Calculated properties

At the DFT (HSE06) level, CuV$_{2}$O$_{6}$ [P$\bar{1}$, no. 2] shows a band gap of the HSE06 run from which G0W0 starts of 3.46 eV.